First-principles data

With r²SCAN+SOC, we obtain for negative charge carriers (e⁻) in Na₂Sn(C₂O₄)₂ (C2/c, No. 15) a Seebeck coefficient at 600 K (doping 1e+18 per cm³) of -764 μV/K, a Seebeck coefficient at 600 K (doping 1e+19 per cm³) of -565 μV/K, a Seebeck coefficient at 600 K (doping 1e+20 per cm³) of -367 μV/K and a Seebeck coefficient at 600 K (doping 1e+21 per cm³) of -172 μV/K.
With r2SCAN, we obtain for Y₃Pd₂Cu₄ (C2/m, No. 12) a unscreened plasma energy of free electrons of 4.61 eV, a least unscreened plasma energy over polarisations of 3.80 eV, a lowest plasmon of 11.72 eV, a plasmonic quality −ε1/ε2 at 633 nm of 0.58, a sunlight absorbed by an opaque piece of 36 % and a daylight through a 10 nm film of 36 %.
Calculations on TiNbMoIr (F4̄3m, No. 216) with r2SCAN yield an electrons per atom (filled shells, Ir 5d) of 7.8 and a band centre from the Fermi level (filled shells, Ir 5d) of -4.02 eV.
Calculations on cubic zinc selenide (110) grown on cubic aluminum phosphide (110) with r²SCAN+rVV10 yield a work of separation of 1.72 J/m², a shortest distance across of 2.31 Å and an interface dipole of -0.09 eV.
With r²SCAN with HSE06 band edges, we obtain for a Si vacancy defect (Vac_Si) in PtSi₃As₂ (P1, No. 1) (1a site at x = 0.19, y = 0.75, z = 0.84, growth conditions giving the lowest defect formation energy) (remark: further charges may be stable) a formation energy with Fermi level in mid gap of 1.93 eV.
With SOGGA11, we obtain for a Sn-on-Ge substitution (Sn_Ge) (5-fold site) in URh₂Ge₂ (Cmme, No. 67) (sublattice concentration 1/12) (remark: not the ground state) a density of states within about 0.4 eV of the Fermi level of 1.621 states/eV per atom, a spin polarisation near the Fermi level of 59.26 %, a net spin moment of the cell of 10.91 μB and a largest spin moment on one atom of 1.938 μB.
With HSE06, we obtain for Hf5NbC3 (P31m) a density of states within about 0.2 eV of the Fermi level of 0.549 states/eV per atom.
Calculations on CsCo₂F₆ (I4₁/amd, No. 141) with r²SCAN+U yield a largest spin moment within a sphere of 2.92 μB, a mean spin splitting in the top 1 eV of filled states of 0.079 eV, a mean spin splitting in the bottom 1 eV of empty states of 0.057 eV and a largest spin polarisation of a current of 94 %.